DFT results

Within GFN1-xTB (tight binding), TiN (R3m) is found to have a unit-cell volume (hexagonal axes) of 114.1 Å³, a number of formula units Z of 6 and a volume per atom of 9.508 Å³.

SnMg4SiO8 (P3m1) was studied in rigid-ion Morse (force field), where its unit-cell volume (14 atoms) equals 163.2 Å³.

Within PET-OMat-S (machine-learned potential), In2Al3As3Bi2 (R3m) is found to have a unit-cell volume (hexagonal axes) of 880.8 Å³ and a number of atoms in the cell of 30.

Within HSE06, Li2LaNaCl6 (R3) is found to have a unit-cell volume (hexagonal axes) of 733.6 Å³, a number of formula units Z of 3 and a volume per atom of 24.45 Å³.